Computed values

crystal; symmetry; method; result
ZnAl; Fd-3m; PBEsol; "cell volume V (Z = 8) 254.1 Å³; volume per atom 15.88 Å³"
Zr3Au2Ga; P4/mmm; LDA; unit cell volume (Z = 1) 108.8 Å³
CsRbCaCl4; I4mm; PBEsol; "volume of the conventional unit cell (Z = 2) 469.7 Å³; volume per atom 33.55 Å³"
corundum-type In2O3; R-3c; LDA; "unit cell volume (hexagonal axes, Z = 6) 377.9 Å³; volume per atom 12.60 Å³"
C34H24S2; C2/c; HSE06+D3(BJ); cell volume V (Z = 4) 2351 Å³
Sn2As2Se5; P3m1; r2SCAN+rVV10; "conventional cell volume 222.9 Å³; number of atoms in the cell 9; volume per atom 24.77 Å³"
Fe3NiAs8; P2/m; r²SCAN; unit cell volume (12 atoms) 186.5 Å³
TcSn2; I4/m; r²SCAN; "cell volume (Z = 4) 240.1 Å³; volume per atom 20.01 Å³"
NpCuNO; P4/nmm; MACE-MPA-0 (machine-learned potential); "unit cell volume 97.23 Å³; number of formula units Z 2"
Sr2CuN2O8; C2/m; PBEsol; volume of the conventional unit cell (Z = 2) 332.7 Å³
Ti6SiC2F6; P-31m; rev-vdW-DF2; "unit-cell volume (15 atoms) 185.1 Å³; volume per atom 12.34 Å³"
rock-salt HfC; Fm-3m; MACE-MPA-0 (machine-learned potential); "cell volume (8 atoms) 100.6 Å³; volume per atom 12.57 Å³"
FeCo4Ni; P6/mmm; PBEsol; unit cell volume (6 atoms) 64.03 Å³
Hf15Ti7RuWO48; Cmm2; r2SCANh; volume of the conventional unit cell (Z = 2) 1691 Å³
Cs3AuGe4; Pmmn; LDA; "unit cell volume 532.5 Å³; number of formula units Z 2; volume per atom 33.28 Å³"
BaSrPb2S4O16; Pm; PBE; unit cell volume (24 atoms) 339.5 Å³
YAl2S3; P-3m1; HSE06; conventional cell volume (Z = 1) 106.1 Å³
La2Rh2Sb; P4/mbm; r²SCAN; unit-cell volume (Z = 2) 232.5 Å³
Y2CuGaGe2; P-6m2; r²SCAN; cell volume V (Z = 1) 120.0 Å³
Sn3PO4F3; R3; PBE; "cell volume V (hexagonal axes) 622.1 Å³; number of formula units Z 3; volume per atom 18.85 Å³"
C14H14Cl2CoN4; P2_1; r2SCAN+rVV10; "unit cell volume 721.0 Å³; number of atoms in the cell 70"
Th2As2S; Pnma; r2SCAN+rVV10; unit-cell volume (20 atoms) 514.2 Å³
Ge2Cl3F; P-1; r2SCAN+rVV10; "volume of the conventional unit cell 305.9 Å³; number of atoms in the cell 12"
Ni13OsZn6Ga4; P1; r²SCAN; unit cell volume (Z = 1) 279.8 Å³
Y3MgSn2; P-4m2; r²SCAN; "unit cell volume 165.9 Å³; number of formula units Z 1"
Cu2GaScO4; P-3m1; PBEsol; "volume of the conventional unit cell 94.33 Å³; number of formula units Z 1"
vacancy-ordered double perovskite Cs2SnI6; -; PBE; "unit-cell volume 1689 Å³; number of formula units Z 4; volume per atom 46.91 Å³"
Ca6Tl2O; Fm-3m; r2SCAN+D3(BJ)-ATM; volume of the conventional unit cell (36 atoms) 959.8 Å³
Y3Ru2Hg; P4/mmm; r2SCAN+rVV10; cell volume (6 atoms) 127.4 Å³
Mg4RhAg; P4/mmm; r2SCAN+SOC; "unit cell volume 107.3 Å³; number of formula units Z 1"
C30H20OTe; P-1; r2SCAN+D3(BJ); "unit cell volume 1043 Å³; number of formula units Z 2"
Nb6RuSn; Pm-3; PET-MAD-S 1.6 (machine-learned potential); "conventional cell volume 142.8 Å³; number of formula units Z 1"